Simulation summary

BaPtGeO₆ (P312, No. 149) (at a temperature of 600 K) was studied in DFT (r2SCAN), where its third-order force as a percentage of the second-order force for classical thermal displacements equals 21, its percent 4-phonon contribution to τ⁻¹ of heat-carrying phonons equals 13 and its percentage of lattice thermal conductivity from wave-like tunnelling equals 11.